With r²SCAN+rVV10 with HSE06 band edges, we obtain for the point defect Ag_Mg in AgMgGaSe3 (Cm) a N_unpaired (q = 0) of 1 and a N_unpaired (q = -1) of 0.00.

With r2SCAN, we obtain for Na3LaBi2S6 (C2/m) a K/μ of 1.65, a speed of sound (longitudinal) of 4.11 km s⁻¹, a transverse elastic wave velocity v_t of 2.38 km s⁻¹, a mean sound velocity v_m of 2.64 km s⁻¹, a Debye temperature (Θ_D) of 271 K and a minimum lattice thermal conductivity κ_min of 0.59 W/m-K.

With r²SCAN+rVV10, we obtain for ZnInSb2 (I-42d) an unscreened Drude ħω_p of 4.35 eV, a ħω of the lowest plasmon of 13.44 eV, a total solar absorptance of an opaque surface of 57 %, a fraction of daylight transmitted by a 10-nm-thick film of 62 %, a spectral width of the hyperbolic regime of 0.00 eV and an average interband ε₂ between 800 and 2500 nm of 7.2.

Calculations on Cs3FeO4 (Imm2) with r²SCAN+U shifted to the HSE06 gap yield a refractive index in the long-wavelength limit of 1.84, an ion-clamped dielectric constant of 3.40, a real part of the complex refractive index at 589 nm of 1.92, an optical birefringence (λ → ∞) of 0.096, a birefringence (λ = 589 nm) of 0.158 and a direct optical absorption onset E_onset at 1 μm⁻¹ of 2.32 eV.

Calculations on Ag(001) on a MoN-terminated δ-MoN-structured MoN(11−20) substrate with r²SCAN+rVV10 yield an ideal work of separation of 2.22 J m-2, an adhesion work (no more than twice the surface energy of the metal) of 2.22 J m-2, a wetting angle θ of 44.3 degrees and a separation between the metal and substrate slabs of 2.28 Å.

Calculations on amorphous Sb23Te77 with r²SCAN with HSE06's shift (remark: a learned potential made the glass) yield a RI at 1550 nm of 5.129.

Calculations on Ba2SrReO6 (R-3) with r2SCAN yield a Curie temp. of 42 K, a T_MFA of 72 K, an asymptotic Curie temperature of 72 K and a magnon bandwidth of 77 meV.

Calculations on Sr2VWO6 (C2/m) with r²SCAN+U yield a density ρ of 6.82 g/cm3.

Calculations on La2WO6 (Pmn2_1) with r2SCAN yield a ΔE_hull of 7 meV per atom, an E_coh per atom of 6.92 eV atom⁻¹, a density ρ of 6.82 g/cm3 and a formation energy per atom including spin-orbit coupling of -3.261 eV atom⁻¹. In experiments on La2WO6 (phase not stated), the formation enthalpy is -2807 kJ/mol.

Calculations on BaBr2·H2O (Pnma) with r²SCAN shifted to the HSE06 gap yield a direct optical absorption onset E_onset at 1 μm⁻¹ of 5.76 eV, a computed onset energy in excess of the band gap E_g of 0.10 eV, a direct optical absorption onset E_onset at 10 μm⁻¹ of 6.43 eV, a linear absorption coefficient (direct transitions, 589 nm) of 0.00 per μm and an ideal solar cell efficiency η (thickness L = 0.5 μm, direct absorption) of 0.0 %.

With r²SCAN+U, we obtain for FeIn2AlO6 (R3) (at 600 kelvin) a frequency at 50% cumulative lattice thermal conductivity of 69 1/cm and a frequency at 90% cumulative lattice thermal conductivity of 135 1/cm.

With PBEsol, we obtain for the (11-20) face of TlCdInBr6 (P312) (7.0 Å thick layer) a surface formation energy of 0.10 J m-2.